r2SCAN gives the rubidium sodium zirconium fluoride RbNaZrF6 (Immm) a unit-cell volume (36 atoms) of 603.4 Å³ and a volume per atom of 16.76 Å³. HSE06 gives the rubidium lanthanum molybdenum oxide RbLaMo2O8 (P4/nnc) a unit-cell volume of 401.8 Å³, a number of atoms in the cell of 24 and a volume per atom of 16.74 Å³. r2SCAN predicts that Sc2Hf3GeSe10 (P-1) has a unit-cell volume (Z = 1) of 416.2 Å³ and a volume per atom of 26.01 Å³. r2SCAN gives Nb6C3N2 (C2/m) a unit-cell volume of 263.1 Å³, a number of atoms in the cell of 22 and a volume per atom of 11.96 Å³. PBEsol predicts that the lead hafnium niobium oxide Pb2HfNbO6 (P4/mmm) has a unit-cell volume (10 atoms) of 135.2 Å³ and a volume per atom of 13.52 Å³. PBEsol gives the Au-Al compound Au3Al (Pm-3m) a unit-cell volume (Z = 1) of 65.89 Å³. r2SCAN gives Al4CON2 (I-42m) a unit-cell volume of 172.3 Å³, a number of atoms in the cell of 16 and a volume per atom of 10.77 Å³. SCAN+rVV10 gives ZnSiSe3 (R-3) a unit-cell volume (hexagonal axes, Z = 6) of 646.3 Å³. r2SCAN gives HoMoSiB2 (P2_1/m) a unit-cell volume (10 atoms) of 129.9 Å³ and a volume per atom of 12.99 Å³. r2SCAN predicts that the Ta-W-Be compound Ta2WBe2 (P4/mbm) has a unit-cell volume of 134.6 Å³, a number of formula units Z of 2 and a volume per atom of 13.46 Å³. rSCAN predicts that PdCu (R-3m) has a unit-cell volume (hexagonal axes) of 80.63 Å³ and a number of atoms in the cell of 6. SCAN predicts that the Au-Mg compound Au3Mg (Pm-3m) has a unit-cell volume of 66.88 Å³, a number of formula units Z of 1 and a volume per atom of 16.72 Å³. optB86b-vdW gives the cadmium rhenium oxide CdRe2O8 (P-3m1) a unit-cell volume of 173.8 Å³ and a number of atoms in the cell of 11. PBEsol predicts that Mg4GeSiO8 (F-43m) has a unit-cell volume of 545.6 Å³ and a number of formula units Z of 4. r²SCAN+rVV10 predicts that the cesium zirconium fluoride CsZr3F13 (R-3m) has a unit-cell volume (hexagonal axes, 102 atoms) of 1748 Å³. PET-OMAD-S (machine-learned potential) gives AlB2As2Sb (Imm2) a unit-cell volume of 211.7 Å³, a number of atoms in the cell of 12 and a volume per atom of 17.64 Å³.